DFT (r2SCAN) run on NiPt₂Ag intermetallic (space group R3̄m) finished: Ni-projected spin moment magnitude from a calculation with spin-orbit coupling = 1.09 μB, Pt-projected spin moment magnitude from a calculation with spin-orbit coupling = 0.17 μB, total spin moment M_spin with spin–orbit coupling (SOC) = 1.34 μB per formula unit
r²SCAN+U run on Bi₃CrO₇ (bismuth chromium oxide) (space group C222₁) finished: Cr-projected spin moment magnitude from a calculation with spin-orbit coupling = 2.07 μB
r²SCAN+U run on Cd₂MnSbO₆ (space group C2/m) finished: Mn-projected spin moment magnitude from a calculation with spin-orbit coupling = 3.37 μB
DFT (r2SCAN) run on Rb₂CaIrO₆ (rubidium calcium iridium oxide) (space group Fm3̄m) finished: Ir-projected spin moment magnitude from a calculation with spin-orbit coupling = 0.28 μB, total spin moment M_spin with spin–orbit coupling (SOC) = 0.80 μB per formula unit
DFT (r2SCAN) run on RaOsF₆ (radium osmium fluoride) (space group R3̄m) finished: Os-projected spin moment magnitude from a calculation with spin-orbit coupling = 0.94 μB, total spin moment M_spin with spin–orbit coupling (SOC) = 1.86 μB per formula unit
DFT (r2SCAN) run on Na₃PaNp₃S₈ (sodium protactinium neptunium sulfide) (space group R3̄m) finished: Pa-projected spin moment magnitude from a calculation with spin-orbit coupling = 0.84 μB, Np-projected spin moment magnitude from a calculation with spin-orbit coupling = 3.51 μB, total spin moment M_spin with spin–orbit coupling (SOC) = 12.55 μB per formula unit
DFT (r2SCAN) run on Rb₃U₂PuO₉ (rubidium uranium plutonium oxide) (space group P3̄m1) finished: U-projected spin moment magnitude from a calculation with spin-orbit coupling = 0.38 μB, Pu-projected spin moment magnitude from a calculation with spin-orbit coupling = 3.38 μB
DFT (r2SCAN) run on Cs₂PbCuF₆ (cesium lead copper fluoride) (space group Fm3̄m) finished: Cu-projected spin moment magnitude from a calculation with spin-orbit coupling = 0.76 μB
r²SCAN+rVV10 run on BaAm2S4 (space group Pnma) finished: Am-projected spin moment magnitude from a calculation with spin-orbit coupling = 5.64 μB, total spin moment M_spin with spin–orbit coupling (SOC) = 11.69 μB per formula unit
r²SCAN+rVV10 run on Rb2LaPuSe4 (space group P2/m) finished: Pu-projected spin moment magnitude from a calculation with spin-orbit coupling = 4.66 μB, total spin moment M_spin with spin–orbit coupling (SOC) = 4.85 μB per formula unit
r²SCAN+rVV10 run on Ce₄C₂IBr₄ (space group C2/m) finished: Ce-projected spin moment magnitude from a calculation with spin-orbit coupling = 0.96 μB, total spin moment M_spin with spin–orbit coupling (SOC) = 0.25 μB per formula unit
r²SCAN+rVV10 run on HfV2Se6 (space group C2/m) finished: V-projected spin moment magnitude from a calculation with spin-orbit coupling = 1.29 μB, total spin moment M_spin with spin–orbit coupling (SOC) = 2.31 μB per formula unit